| compound | symmetry | system | method | result |
|---|---|---|---|---|
| rubidium sodium rhenium oxide Rb2Na3ReO6 | C2/m | vacant rubidium site | r2SCAN with HSE06 band edges | E(3+/2+) - E_VBM 0.39 eV; E_CBM - E(3+/2+) 3.15 eV; E(2+/+) - E_VBM 0.79 eV; E_CBM - E(2+/+) 2.75 eV; E(0/-) - E_VBM 1.52 eV; E_CBM - E(0/-) 2.02 eV |
| melt-quenched amorphous SiO2-Al2O3-TiO2 (22 mol% Al2O3 and 6.1 mol% TiO2, balance SiO2) | - | - | a learned potential | density 2.407 g cm⁻³; number density n 70.720 atoms/nm³; average cation coordination number 4.110 |